First-principles data

crystal, space group, experiment, theory, result
Heusler HfCu₂Al, -, -, DFT-PBEsol, lowest zone-center optical phonon frequency (negative if imaginary) 138.7 cm^-1; average linear thermal expansion coefficient at 300 K 10.88 ppm/K; Grüneisen constant γ at 300 K 1.759; heat capacity at constant pressure (300 K) 96.24 J/(mol K); entropy S at T = 298.15 K 137.52 J/(mol K)
SiGe, R-3m, -, DFT-PBEsol, lowest zone-center optical phonon frequency (negative if imaginary) 83.08 cm^-1; average linear thermal expansion coefficient at 300 K 4.459 ppm/K; in-plane (⊥ c) coefficient of linear thermal expansion at 300 K 4.285 ppm/K; αc at 300 K 4.809 ppm/K; Grüneisen constant γ at 300 K 0.645; heat capacity at constant pressure (300 K) 43.36 J/(mol K)
Cd₂BeSe₃, I-4m2, -, PET-OMAD-S (machine-learned potential), lowest zone-center optical phonon frequency (negative if imaginary) 39.28 cm^-1; average linear thermal expansion coefficient at 300 K 5.776 ppm/K; Grüneisen constant γ at 300 K 0.623; heat capacity at constant pressure (300 K) 138.72 J/(mol K); entropy S at T = 298.15 K 217.68 J/(mol K)
CaGe, Cmcm, -, PET-OMAD-S (machine-learned potential), lowest zone-center optical phonon frequency (negative if imaginary) 88.77 cm^-1; average linear thermal expansion coefficient at 300 K 17.74 ppm/K; Grüneisen constant γ at 300 K 1.532; heat capacity at constant pressure (300 K) 48.78 J/(mol K); entropy S at T = 298.15 K 70.40 J/(mol K)
IrCuAl2, P-6m2, -, DFT-PBEsol, lowest zone-center optical phonon frequency (negative if imaginary) 84.01 cm^-1; average linear thermal expansion coefficient at 300 K 11.62 ppm/K; in-plane (⊥ c) coefficient of linear thermal expansion at 300 K 12.28 ppm/K; αc at 300 K 10.29 ppm/K; Grüneisen constant γ at 300 K 2.007; heat capacity at constant pressure (300 K) 94.40 J/(mol K)
NiB, Pnma, "NiB (Cmcm): heat capacity = 34.63 J/(mol K) (298.15 K), standard entropy = 30.1 J/(mol K) (298 K)", PET-OMAD-S (machine-learned potential), lowest zone-center optical phonon frequency (negative if imaginary) 178.0 cm^-1; average linear thermal expansion coefficient at 300 K 8.928 ppm/K; Grüneisen constant γ at 300 K 1.842; heat capacity at constant pressure (300 K) 37.66 J/(mol K); entropy S at T = 298.15 K 34.54 J/(mol K)
Ca₃NSb, Pm-3m, -, PET-OMAD-S (machine-learned potential), lowest zone-center optical phonon frequency (negative if imaginary) 116.1 cm^-1; average linear thermal expansion coefficient at 300 K 12.71 ppm/K; Grüneisen constant γ at 300 K 1.346; heat capacity at constant pressure (300 K) 114.90 J/(mol K); entropy S at T = 298.15 K 151.60 J/(mol K)
SrCd₂As₂, P-3m1, -, PET-OMAD-S (machine-learned potential), lowest zone-center optical phonon frequency (negative if imaginary) 61.28 cm^-1; average linear thermal expansion coefficient at 300 K 14.62 ppm/K; in-plane (⊥ c) coefficient of linear thermal expansion at 300 K 12.37 ppm/K; αc at 300 K 19.13 ppm/K; Grüneisen constant γ at 300 K 1.389; heat capacity at constant pressure (300 K) 123.25 J/(mol K)
Heusler ScCu₂Al, -, -, DFT-PBEsol, lowest zone-center optical phonon frequency (negative if imaginary) 116.9 cm^-1; average linear thermal expansion coefficient at 300 K 13.82 ppm/K; Grüneisen constant γ at 300 K 1.814; heat capacity at constant pressure (300 K) 95.72 J/(mol K); entropy S at T = 298.15 K 126.88 J/(mol K)
fluorite-type PtSn2, Fm-3m, -, DFT-PBEsol, lowest zone-center optical phonon frequency (negative if imaginary) 131.3 cm^-1; average linear thermal expansion coefficient at 300 K 11.49 ppm/K; Grüneisen constant γ at 300 K 2.040; heat capacity at constant pressure (300 K) 75.12 J/(mol K); entropy S at T = 298.15 K 128.49 J/(mol K)
L12 ZrAl₃, -, "ZrAl3 (tetragonal, I4/mmm): linear thermal expansion coefficient = 12.1 10⁻⁶/K", DFT-PBEsol, lowest zone-center optical phonon frequency (negative if imaginary) 214.6 cm^-1; average linear thermal expansion coefficient at 300 K 11.28 ppm/K; Grüneisen constant γ at 300 K 1.656; heat capacity at constant pressure (300 K) 92.16 J/(mol K); entropy S at T = 298.15 K 100.16 J/(mol K)
wurtzite MgSe, -, "MgSe (rock salt, Fm-3m): heat capacity = 47.98 J/(mol K) (298 K), standard entropy = 62.76 J/(mol K) (298 K)", DFT-PBEsol, lowest zone-center optical phonon frequency (negative if imaginary) 53.71 cm^-1; average linear thermal expansion coefficient at 300 K 4.004 ppm/K; Grüneisen constant γ at 300 K 0.394; heat capacity at constant pressure (300 K) 46.06 J/(mol K); entropy S at T = 298.15 K 66.86 J/(mol K)